Calculated properties

* monoclinic Ni$_{2}$Mn$_{3}$O$_{8}$ [#12]: r2SCAN+U ω$_{max}$(Γ) without LO-TO splitting 717 1/cm, fraction of the total IR intensity in the strongest line 19 %, maximum IR mode intensity 2023 km/mol per formula unit, total IR intensity per unit volume 81.31 km/mol per Å³, strongest IR peak wavenumber 472 1/cm